Calculated properties

monoclinic LaYRu in P21/c by DFT (r2SCAN) => number of electrons in occupied 4d states per Ru atom 7.5, Ru 4d-band center vs. EF (occupied states) -2.04 eV
orthorhombic USeS in Pnma by DFT (r2SCAN) => number of electrons in occupied 6d states per U atom 2.3, number of electrons in occupied 5f states per U atom 2.9, U 5f-band center vs. EF (occupied states) -1.08 eV, number of electrons in occupied 4p states per Se atom 4.4, Se 4p-band center vs. EF (occupied states) -2.80 eV, number of electrons in occupied 3p states per S atom 4.3
orthorhombic LaIn2Bi2 in Cmcm by r²SCAN+rVV10 => number of electrons in occupied 5d states per La atom 2.2, number of electrons in occupied 4f states per La atom 0.2, La 4f-band center vs. EF (occupied states) -1.26 eV, number of electrons in occupied 5s states per In atom 1.3, In 5s-band center vs. EF (occupied states) -4.56 eV, number of electrons in occupied 5p states per In atom 1.7
tetragonal Ti5B2Te in I4/mcm by DFT (r2SCAN) => number of electrons in occupied 5p states per Te atom 4.3, Te 5p-band center vs. EF (occupied states) -5.17 eV
TiVAg in I4/mmm by DFT (r2SCAN) => number of electrons in occupied 3d states per Ti atom 3.0, Ti 3d-band center vs. EF (occupied states) -1.33 eV, number of electrons in occupied 3d states per V atom 4.0, V 3d-band center vs. EF (occupied states) -1.38 eV, number of electrons in occupied 4d states per Ag atom 9.8, Ag 4d-band center vs. EF (occupied states) -4.98 eV
orthorhombic Sc3Pt in Pnma by DFT (r2SCAN) => number of electrons in occupied 3d states per Sc atom 1.8, Sc 3d-band center vs. EF (occupied states) -1.56 eV, number of electrons in occupied 5d states per Pt atom 8.9, Pt 5d-band center vs. EF (occupied states) -3.99 eV
C4H12N14O2 in P21/c by r²SCAN+rVV10 => number of electrons in occupied 2p states per N atom 3.4, centroid of the occupied N 2p PDOS (E_VBM = 0) -5.16 eV
monoclinic La2NiAg2 in C2/m by DFT (r2SCAN) => number of electrons in occupied 4d states per Ag atom 9.7, Ag 4d-band center vs. EF (occupied states) -5.21 eV
tetragonal ZrTa in P4/nmm by DFT (r2SCAN) => number of electrons in occupied 4d states per Zr atom 3.1, Zr 4d-band center vs. EF (occupied states) -1.40 eV, number of electrons in occupied 5d states per Ta atom 4.0, Ta 5d-band center vs. EF (occupied states) -1.69 eV
monoclinic barium metasilicate in P21/c by DFT (r2SCAN) => number of electrons in occupied 5p states per Ba atom 5.9, centroid of the occupied Ba 5p PDOS (E_VBM = 0) -10.15 eV, number of electrons in occupied 3p states per Si atom 0.9, centroid of the occupied Si 3p PDOS (E_VBM = 0) -4.00 eV, number of electrons in occupied 2p states per O atom 5.3, centroid of the occupied O 2p PDOS (E_VBM = 0) -2.12 eV
orthorhombic TaCrB2 in Amm2 by DFT (r2SCAN) => number of electrons in occupied 5d states per Ta atom 3.9, Ta 5d-band center vs. EF (occupied states) -3.91 eV, number of electrons in occupied 3d states per Cr atom 5.1, Cr 3d-band center vs. EF (occupied states) -2.64 eV, number of electrons in occupied 2p states per B atom 2.5, B 2p-band center vs. EF (occupied states) -5.20 eV
orthorhombic CaZn3O4 in Amm2 by DFT (r2SCAN) => number of electrons in occupied 3d states per Zn atom 9.9, centroid of the occupied Zn 3d PDOS (E_VBM = 0) -4.70 eV, number of electrons in occupied 2p states per O atom 5.4, centroid of the occupied O 2p PDOS (E_VBM = 0) -2.27 eV
V5Fe4Co in P4/mmm by DFT (r2SCAN) => number of electrons in occupied 3d states per V atom 3.9, V 3d-band center vs. EF (occupied states) -2.33 eV, number of electrons in occupied 3d states per Fe atom 6.7, Fe 3d-band center vs. EF (occupied states) -2.95 eV, number of electrons in occupied 3d states per Co atom 7.7, Co 3d-band center vs. EF (occupied states) -2.59 eV
C7H8Br2Pd in Pnma by r²SCAN+rVV10 => number of electrons in occupied 4d states per Pd atom 8.6, centroid of the occupied Pd 4d PDOS (E_VBM = 0) -2.32 eV, number of electrons in occupied 2p states per C atom 3.0, number of electrons in occupied 1s states per H atom 0.7, centroid of the occupied H 1s PDOS (E_VBM = 0) -5.97 eV, number of electrons in occupied 4p states per Br atom 5.5
MnPd4Pt in P2/m by DFT (r2SCAN) => number of electrons in occupied 3d states per Mn atom 5.4, Mn 3d-band center vs. EF (occupied states) -3.07 eV, number of electrons in occupied 4d states per Pd atom 9.3, Pd 4d-band center vs. EF (occupied states) -2.61 eV, number of electrons in occupied 5d states per Pt atom 9.0, Pt 5d-band center vs. EF (occupied states) -3.22 eV
orthorhombic Hf3MoZn2 in Cmmm by DFT (r2SCAN) => number of electrons in occupied 5d states per Hf atom 3.3, Hf 5d-band center vs. EF (occupied states) -1.87 eV, number of electrons in occupied 4d states per Mo atom 5.6, Mo 4d-band center vs. EF (occupied states) -1.61 eV, number of electrons in occupied 3d states per Zn atom 9.9, Zn 3d-band center vs. EF (occupied states) -7.20 eV
In15GaBi4 in P4/mmm by r²SCAN+rVV10 => number of electrons in occupied 4p states per Ga atom 1.7, Ga 4p-band center vs. EF (occupied states) -3.65 eV, number of electrons in occupied 6s states per Bi atom 1.8, Bi 6s-band center vs. EF (occupied states) -10.59 eV, number of electrons in occupied 6p states per Bi atom 3.0, Bi 6p-band center vs. EF (occupied states) -2.85 eV
Cs3LaU2Se9 in P-3m1 by r²SCAN+rVV10 => number of electrons in occupied 5p states per Cs atom 6.0, centroid of the occupied Cs 5p PDOS (E_VBM = 0) -7.94 eV, number of electrons in occupied 5d states per La atom 1.9, number of electrons in occupied 4f states per La atom 0.2, centroid of the occupied La 4f PDOS (E_VBM = 0) -1.43 eV, number of electrons in occupied 6d states per U atom 2.9
tetragonal Ti3NiRu2 in P4/mmm by DFT (r2SCAN) => number of electrons in occupied 3d states per Ti atom 2.8, Ti 3d-band center vs. EF (occupied states) -2.55 eV, number of electrons in occupied 3d states per Ni atom 8.7, Ni 3d-band center vs. EF (occupied states) -2.71 eV, number of electrons in occupied 4d states per Ru atom 7.4, Ru 4d-band center vs. EF (occupied states) -3.08 eV
Sr2AmSbO6 in P21/c by DFT (r2SCAN) => number of electrons in occupied 5p states per Sb atom 1.1, centroid of the occupied Sb 5p PDOS (E_VBM = 0) -6.33 eV, number of electrons in occupied 2p states per O atom 5.1, centroid of the occupied O 2p PDOS (E_VBM = 0) -4.06 eV
monoclinic Ba2ScAlO5 in Cm by DFT (r2SCAN) => number of electrons in occupied 2p states per O atom 5.2, centroid of the occupied O 2p PDOS (E_VBM = 0) -1.92 eV
NbWPd in P4/nmm by DFT (r2SCAN) => number of electrons in occupied 4d states per Nb atom 4.1, Nb 4d-band center vs. EF (occupied states) -2.87 eV, number of electrons in occupied 5d states per W atom 4.9, W 5d-band center vs. EF (occupied states) -2.80 eV, number of electrons in occupied 4d states per Pd atom 9.2, Pd 4d-band center vs. EF (occupied states) -3.77 eV
rhombohedral Ir4ZnAl3 in R-3m by DFT (r2SCAN) => number of electrons in occupied 5d states per Ir atom 8.2, Ir 5d-band center vs. EF (occupied states) -3.36 eV, number of electrons in occupied 3d states per Zn atom 10, Zn 3d-band center vs. EF (occupied states) -7.43 eV, number of electrons in occupied 3p states per Al atom 2.3, Al 3p-band center vs. EF (occupied states) -5.01 eV
tetragonal plutonium(III) oxyfluoride in P4/nmm by r²SCAN+U => number of electrons in occupied 6d states per Pu atom 1.1, centroid of the occupied Pu 6d PDOS (E_VBM = 0) -5.32 eV, number of electrons in occupied 5f states per Pu atom 5.2, centroid of the occupied Pu 5f PDOS (E_VBM = 0) -0.87 eV, number of electrons in occupied 2p states per O atom 4.7, centroid of the occupied O 2p PDOS (E_VBM = 0) -4.16 eV
tetragonal Ca2MnNi3Ge4 in P-4m2 by DFT (r2SCAN) => number of electrons in occupied 4p states per Ge atom 3.3, Ge 4p-band center vs. EF (occupied states) -3.11 eV
Cu2Zn3Al in Fddd by DFT (r2SCAN) => number of electrons in occupied 3d states per Cu atom 9.8, Cu 3d-band center vs. EF (occupied states) -3.88 eV, number of electrons in occupied 3d states per Zn atom 10, Zn 3d-band center vs. EF (occupied states) -8.24 eV, number of electrons in occupied 3p states per Al atom 3.3, Al 3p-band center vs. EF (occupied states) -4.41 eV
orthorhombic Cu3MnTe2S2 in Cmm2 by DFT (r2SCAN) => number of electrons in occupied 3d states per Cu atom 9.7, Cu 3d-band center vs. EF (occupied states) -2.61 eV, number of electrons in occupied 3d states per Mn atom 5.6, Mn 3d-band center vs. EF (occupied states) -2.79 eV, number of electrons in occupied 5s states per Te atom 1.9, Te 5s-band center vs. EF (occupied states) -11.34 eV
Sr2Cu3Sn5 in Ibam by DFT (r2SCAN) => number of electrons in occupied 3d states per Cu atom 9.8, Cu 3d-band center vs. EF (occupied states) -3.26 eV, number of electrons in occupied 5s states per Sn atom 1.6, Sn 5s-band center vs. EF (occupied states) -7.42 eV, number of electrons in occupied 5p states per Sn atom 3.1, Sn 5p-band center vs. EF (occupied states) -2.94 eV
tetragonal Pb9O4Br10 in P4/n by r²SCAN+rVV10 => number of electrons in occupied 4p states per Br atom 5.4, centroid of the occupied Br 4p PDOS (E_VBM = 0) -1.51 eV
tetragonal LaAg3Au in I4mm by DFT (r2SCAN) => number of electrons in occupied 5d states per La atom 2.2, La 5d-band center vs. EF (occupied states) -2.44 eV, number of electrons in occupied 4f states per La atom 0.2, La 4f-band center vs. EF (occupied states) -2.45 eV, number of electrons in occupied 4d states per Ag atom 9.8, Ag 4d-band center vs. EF (occupied states) -4.76 eV
PdAuAl in P-1 by DFT (r2SCAN) => number of electrons in occupied 4d states per Pd atom 9.4, Pd 4d-band center vs. EF (occupied states) -3.24 eV, number of electrons in occupied 5d states per Au atom 9.6, Au 5d-band center vs. EF (occupied states) -5.28 eV, number of electrons in occupied 3p states per Al atom 2.2, Al 3p-band center vs. EF (occupied states) -4.30 eV
BaLa2Mg2In2 in R-3m by DFT (r2SCAN) => number of electrons in occupied 5p states per Ba atom 6.0, Ba 5p-band center vs. EF (occupied states) -14.38 eV, number of electrons in occupied 5d states per La atom 2.4, La 5d-band center vs. EF (occupied states) -1.62 eV, number of electrons in occupied 4f states per La atom 0.1, La 4f-band center vs. EF (occupied states) -0.98 eV